[r²SCAN with spin-orbit coupling] K3Pb3Sn2SiH3 (P31m): fraction of the CBM spin texture along a single axis (r2SCAN) = 50 %, CBM spin splitting (r2SCAN) = 60 meV, r2SCAN spin splitting at the valence band maximum = 0.000 meV, Rashba parameter at the conduction band minimum (r2SCAN) = 3.81 eV Å, r2SCAN-calculated Rashba SOC parameter α of the VB edge = 0.10 eV Å